Calculated properties

Task: estimate the r2SCAN+rVV10 shifted to the HSE06 gap result for monoclinic C₁₂H₄Cl₄S₄ [No. 14].
Answer: direct absorption onset at α = 1 μm⁻¹ 3.22 eV, theoretical absorption onset energy minus bandgap 0.07 eV, direct absorption onset at α = 10 μm⁻¹ 3.64 eV, coefficient of direct absorption for 589 nm light 0.00 per μm and limiting efficiency of a 0.5-micrometre-thick solar cell based on the direct absorption spectrum 2.3 %

Q: What does r2SCAN meta-GGA give for monoclinic Rh₃Se₂ [No. 15]?
A: The imaginary part of the dielectric constant due to interband transitions at 0.5 eV is 50, the imaginary part of the dielectric constant due to interband transitions at 0.75 eV is 43, the imaginary part of the dielectric constant due to interband transitions at 1 eV is 40, the imaginary part of the dielectric constant due to interband transitions at 1.25 eV is 38, the imaginary part of the dielectric constant due to interband transitions at 1.5 eV is 33 and the imaginary part of the dielectric constant due to interband transitions at 2 eV is 25.

Task: estimate the GGA-PBEsol result for C54 titanium disilicide [No. 70].
Answer: mass density 4.18 g cm⁻³, formation energy with respect to competing phases -102 meV/atom and density of states at the Fermi level 0.37 per eV per atom
In experiments on it, the density is 4.15 g/cm³ (orthorhombic, theoretical density).

Task: estimate the HSE06 hybrid DFT result for interstitial fluorine segregated at the PtSi(001)/Si(001) interface (0.84×10¹⁴ per cm²) (remark: another sort of site lies lower; an idealized interface; the same calculation in r2SCAN failed its lab check).
Answer: relative energy of an interstitial in bulk silicon (main interface site as zero) 1.88 eV, energy of an interstitial at the interface relative to the main interface site 0.00 eV and E_rel of an interstitial in the PtSi interior vs. the main interface site 2.80 eV

Q: What does r2SCAN meta-GGA give for orthorhombic Ge₂ON₂ [No. 36]?
A: The nitrogen 2p occupation number per atom is 4.4 and the band center ε_2p − E_VBM of occupied N states is -3.01 eV.

Task: estimate the r2SCAN meta-GGA result for SrCaAs2O7 [P-1].
Answer: strongest infrared line wavenumber 750 cm⁻¹, intensity of the strongest infrared line 723 km/mol, total IR intensity 5727 km/mol and highest longitudinal-optic (LO) polar mode frequency 954 cm⁻¹

Task: estimate the HSE06 hybrid DFT result for a H interstitial defect (Hᵢ) in monoclinic Cu₂ZrTe₃ [No. 12].
Answer: (0/−1) defect level above the top of the valence band 0.02 eV and (0/−1) defect level below the bottom of the conduction band 0.28 eV

Q: What does r2SCAN meta-GGA give for trigonal Mg₆IrAg₂ [No. 164]?
A: The Drude plasma frequency is 6.03 eV, the square root of the mean-square Fermi velocity is 8.52 ×10⁵ m/s, the ρλ is 11.9 ×10⁻¹⁶ Ω m², the smallest intraband plasma frequency is 5.74 eV, the ħω_p (max) is 6.16 eV and the resistivity–mean free path product along the best axis is 11.5 ×10⁻¹⁶ Ω m².

Q: What does r2SCAN meta-GGA give for orthorhombic Np₂S₃ (neptunium sesquisulfide) [No. 62]?
A: The density of states at the Fermi energy is 0.037 per eV per atom.

Task: estimate the r2SCAN meta-GGA result for Fe2Rh2Pt5 [Fmmm].
Answer: Bader partial charge averaged over Fe sites 0.95 e, Bader partial charge averaged over Rh sites 0.03 e and Bader partial charge averaged over Pt sites -0.39 e

Task: estimate the r2SCAN+SOC result for free holes in tetragonal BaAu₂F₁₂ [No. 115] (remark: The holes are so heavy that they may hop rather than move in bands, which the calculation assumes).
Answer: Seebeck coefficient S at T = 900 K and doping concentration 1e+18 cm⁻³ 812 μV K⁻¹, Seebeck coefficient S at T = 900 K and doping concentration 1e+19 cm⁻³ 614 μV K⁻¹, Seebeck coefficient S at T = 900 K and doping concentration 1e+20 cm⁻³ 416 μV K⁻¹ and Seebeck coefficient S at T = 900 K and doping concentration 1e+21 cm⁻³ 216 μV K⁻¹

Q: What does r2SCAN meta-GGA give for hexagonal Zr₆RhGe₂ [No. 189]?
A: The worst-axis ρ0λ is 19.0 ×10⁻¹⁶ Ω m².